Computed values

* O₂SrZn [Pnma, no. 62], under 4 GPa pressure: HSE06 hybrid DFT first-shell Zn bond distance (max.) 2.034 Å, relative volume change -3.765 %
* CrSnF4 [C2/c], at 300 K: r²SCAN+U frequency below which phonons contribute 50% of κ_L in 100 nm grains 57 cm-1, frequency below which phonons contribute 90% of κ_L in 100 nm grains 327 cm-1
* AlGaSeTe₃Zn [P1, no. 1]: r²SCAN+rVV10 and r²SCAN electron Fröhlich coupling constant 0.458, e⁻ polaron binding energy 13 meV, polaronic electron mass 0.43 m0, Fröhlich coupling constant α for holes 0.549, binding energy E_pol of a hole polaron 16 meV, mean energy of the longitudinal polar phonons 28 meV
* HfIr₅Sc₄ [P4/mmm, no. 123]: r2SCAN meta-GGA elastic shear modulus 80.9 GPa, Young modulus 211 GPa, Poisson ratio (ν) 0.31, crystal density 13 g/cc, bulk modulus of elasticity 182 GPa, universal elastic anisotropy index 0.16
* Sr3CaMg2 [P4/mmm]: r2SCAN meta-GGA small-sphere absorption in water over the 400–700 nm range 47 μm²/μm³, small-sphere absorption in water over the 700–1350 nm range 7.3 μm²/μm³
* Al₄₂.₈₆N₁₄.₂₉O₄₂.₈₆ glass, V_O center: HSE06 hybrid DFT (remark: this method missed its lab check in oxides; a learned potential made the glass; only 2 of 6 sites gave a value) site-to-site standard deviation of the vertical transition level (-1 → -2) relative to the valence band maximum 0.00 eV
* C₂H₆AuO₂PS₂ [P-1, no. 2]: r²SCAN+rVV10 conduction-band density-of-states effective mass 4.0 m0, effective density of states in the conduction band at 300 K 2e+20 cm⁻³, splitting between the lowest and second-lowest conduction bands 0.32 eV, effective mass of holes 0.77 m0, hole DOS effective mass 4.9 m0, effective valence band density of states (300 K) 2.7e+20 cm⁻³
* Cu₇In [Fm-3m, no. 225]: HSE06 hybrid DFT mean atomic volume 13.2 Å³ per atom
* B₆NP₅ [Pmm2, no. 25]: WC hole effective mass m_h* harmonically averaged over directions 0.299 m0
* BLiSe₂ [I-42d, no. 122]: HSE06 hybrid DFT mean atomic volume 17.6 Å³ per atom
* ThAl2 [Fd-3m]: r2SCAN meta-GGA small-sphere absorption in water over the 400–700 nm range 10 μm²/μm³, small-sphere absorption in water over the 700–1350 nm range 3.0 μm²/μm³
* Si2Te [Cmcm]: r²SCAN with spin–orbit coupling (remark: The undoped crystal's own electrons and holes change the coefficient by 10 μV/K or more up to 10²⁰ per cm³ at 300 K, up to 10²⁰ at 600 K and up to 10²⁰ at 900 K, and the second set's often at heavier doping and lower temperature too. Those values, of which some even have their sign reversed, hang on the overlap, and on giving electrons and holes the same relaxation time. r2SCAN can close a real gap. HSE06 gives these bands a gap of 0.05 eV) thermopower S (undoped, T = 300 K) 11 μV/K, thermopower S (undoped, T = 900 K) -23 μV/K